We ran r2SCAN on Li6Sr3Pb5 [Immm] and found that its states at Fermi level with spin-orbit coupling is 0.23 per eV per atom.